Calculated properties

crystal  symmetry  measured  theory  remark  result
SrGa₂I₈  No. 12  -  r2SCAN+rVV10  -  convex hull distance ΔE_hull 24 meV atom⁻¹; crystal binding energy relative to isolated atoms 2.69 eV atom⁻¹; mass density 4.15 g/cc; E_form (SOC) -0.896 eV atom⁻¹
RbAuF₆  No. 148  -  DFT (r2SCAN)  -  convex hull distance ΔE_hull 0.0 meV atom⁻¹; crystal binding energy relative to isolated atoms 2.89 eV atom⁻¹; mass density 5.19 g/cc; E_form (SOC) -1.741 eV atom⁻¹
MgSO₄·4H₂O  No. 14  density 2.0071 g/cm³ (leonhardtite, X-ray density)  r2SCAN+rVV10  -  convex hull distance ΔE_hull 1 meV atom⁻¹; crystal binding energy relative to isolated atoms 4.03 eV atom⁻¹; mass density 2.10 g/cc
LiLaGeO₄  No. 60  -  DFT (r2SCAN)  -  convex hull distance ΔE_hull 1 meV atom⁻¹; crystal binding energy relative to isolated atoms 5.66 eV atom⁻¹; mass density 5.44 g/cc
double perovskite Ba₂HoNbO₆  -  -  DFT (r2SCAN)  4f levels left out  convex hull distance ΔE_hull 0.0 meV atom⁻¹; mass density 6.95 g/cc
K₂Ca₂Ge₂O₇  No. 162  -  DFT (r2SCAN)  -  convex hull distance ΔE_hull 2 meV atom⁻¹; crystal binding energy relative to isolated atoms 4.98 eV atom⁻¹; mass density 3.66 g/cc
BaUI₆  No. 9  -  r2SCAN+rVV10  -  convex hull distance ΔE_hull 26 meV atom⁻¹; crystal binding energy relative to isolated atoms 3.54 eV atom⁻¹; mass density 5.03 g/cc; E_form (SOC) -1.406 eV atom⁻¹
CsIn(CO₃)₂  No. 148  -  DFT (r2SCAN)  -  convex hull distance ΔE_hull 0.0 meV atom⁻¹; crystal binding energy relative to isolated atoms 5.27 eV atom⁻¹; mass density 4.02 g/cc
NaRaTaSe₄  No. 11  -  r2SCAN+rVV10  -  convex hull distance ΔE_hull 11 meV atom⁻¹; crystal binding energy relative to isolated atoms 4.54 eV atom⁻¹; mass density 5.72 g/cc; E_form (SOC) -1.398 eV atom⁻¹
VBr₂·2H₂O  No. 12  -  r2SCAN+U+rVV10  -  convex hull distance ΔE_hull 0.0 meV atom⁻¹; mass density 3.27 g/cc
C15H11ClO4  P21  -  r2SCAN+rVV10  -  convex hull distance ΔE_hull 235 meV atom⁻¹; crystal binding energy relative to isolated atoms 5.23 eV atom⁻¹; mass density 1.56 g/cc
Ba4CePu3O12  Im-3m  -  DFT (r2SCAN)  -  convex hull distance ΔE_hull 46 meV atom⁻¹; crystal binding energy relative to isolated atoms 6.11 eV atom⁻¹; mass density 7.84 g/cc; E_form (SOC) -3.340 eV atom⁻¹
Pr₂Br₅  No. 11  -  r2SCAN+rVV10  4f levels left out  convex hull distance ΔE_hull 0.0 meV atom⁻¹; mass density 5.19 g/cc; net magnetic moment excluding 4f moments 0.00 μB per formula unit
K₂LiTaO₄  No. 82  -  DFT (r2SCAN)  -  convex hull distance ΔE_hull 39 meV atom⁻¹; crystal binding energy relative to isolated atoms 5.33 eV atom⁻¹; mass density 4.21 g/cc; E_form (SOC) -2.503 eV atom⁻¹
K2TaF6  P42/mnm  -  DFT (r2SCAN)  -  convex hull distance ΔE_hull 135 meV atom⁻¹; crystal binding energy relative to isolated atoms 4.88 eV atom⁻¹; mass density 3.59 g/cc; E_form (SOC) -3.218 eV atom⁻¹
Na₂Hf(PO₄)₂  No. 147  -  DFT (r2SCAN)  -  convex hull distance ΔE_hull 12 meV atom⁻¹; crystal binding energy relative to isolated atoms 5.70 eV atom⁻¹; mass density 3.82 g/cc; E_form (SOC) -2.780 eV atom⁻¹
B-type Ho₂Si₂O₇  -  density 6.15 g/cm³ (type B (triclinic), powder, X-ray density)  DFT (r2SCAN)  4f levels left out  convex hull distance ΔE_hull 9 meV atom⁻¹; mass density 6.39 g/cc
SrFe4O8  P-1  -  r2SCAN+U  -  convex hull distance ΔE_hull 126 meV atom⁻¹; mass density 4.05 g/cc
TlPtH₂Cl₈  No. 12  -  r2SCAN+rVV10  -  convex hull distance ΔE_hull 51 meV atom⁻¹; crystal binding energy relative to isolated atoms 2.68 eV atom⁻¹; mass density 4.11 g/cc; E_form (SOC) -0.705 eV atom⁻¹
Cs₂Tl₂PtO₆  No. 12  -  DFT (r2SCAN)  -  convex hull distance ΔE_hull 0.0 meV atom⁻¹; crystal binding energy relative to isolated atoms 3.61 eV atom⁻¹; mass density 7.96 g/cc; E_form (SOC) -1.035 eV atom⁻¹
C₄H₁₂FNO₄Os  No. 39  -  r2SCAN+rVV10  -  convex hull distance ΔE_hull 310 meV atom⁻¹; crystal binding energy relative to isolated atoms 4.17 eV atom⁻¹; mass density 2.76 g/cc; E_form (SOC) -0.498 eV atom⁻¹
Ga₂GeSe₆  No. 15  -  r2SCAN+rVV10  -  convex hull distance ΔE_hull 84 meV atom⁻¹; crystal binding energy relative to isolated atoms 3.33 eV atom⁻¹; mass density 4.49 g/cc
RbCdFeBr₅  No. 15  -  r2SCAN+U+rVV10  -  convex hull distance ΔE_hull 58 meV atom⁻¹; mass density 4.20 g/cc
KAu(SO₄)₂  No. 15  -  DFT (r2SCAN)  -  convex hull distance ΔE_hull 0.0 meV atom⁻¹; crystal binding energy relative to isolated atoms 4.07 eV atom⁻¹; mass density 4.22 g/cc; E_form (SOC) -1.333 eV atom⁻¹
Sr₂TiS₈O₂₈  No. 14  -  DFT (r2SCAN)  -  convex hull distance ΔE_hull 0.0 meV atom⁻¹; crystal binding energy relative to isolated atoms 4.64 eV atom⁻¹; mass density 2.71 g/cc
KCu₂InF₈  No. 97  -  DFT (r2SCAN)  -  convex hull distance ΔE_hull 32 meV atom⁻¹; crystal binding energy relative to isolated atoms 3.87 eV atom⁻¹; mass density 4.63 g/cc
AgTeO₃  No. 14  -  DFT (r2SCAN)  -  convex hull distance ΔE_hull 0.0 meV atom⁻¹; crystal binding energy relative to isolated atoms 3.54 eV atom⁻¹; mass density 6.24 g/cc; E_form (SOC) -0.789 eV atom⁻¹
C₁₂H₁₀CoN₂O₆  No. 15  -  r2SCAN+rVV10  -  convex hull distance ΔE_hull 179 meV atom⁻¹; crystal binding energy relative to isolated atoms 5.21 eV atom⁻¹; mass density 2.04 g/cc
TbTmMgS₄  No. 74  -  DFT (r2SCAN)  4f levels left out  convex hull distance ΔE_hull 11 meV atom⁻¹; mass density 4.68 g/cc
RbNpSn₂Br₈  No. 10  -  r2SCAN+U  -  convex hull distance ΔE_hull 68 meV atom⁻¹; mass density 4.35 g/cc
GaSI  No. 29  GaSI (phase not stated): density 3.74 g/cm³  r2SCAN+rVV10  -  convex hull distance ΔE_hull 0.0 meV atom⁻¹; crystal binding energy relative to isolated atoms 3.23 eV atom⁻¹; mass density 4.18 g/cc; E_form (SOC) -0.704 eV atom⁻¹
CaCu(CO₃)₂  No. 2  -  r2SCAN+U  -  convex hull distance ΔE_hull 4 meV atom⁻¹; mass density 3.44 g/cc